| crystal | method | remark | static permittivity of the film's bulk crystal along the normal | electronic permittivity of the film's bulk crystal along the normal |
|---|---|---|---|---|
| P6_3mc AlN (10-10)/P4_2/mnm IrO2 (110) stack | r2SCAN+rVV10 | this method missed its lab check | 7.74 | 4.19 |
| P4_12_12 SiO2 (001)/Pm-3m RuAl (110) stack | r2SCAN+rVV10 | this method missed its lab check | 3.85 | 2.24 |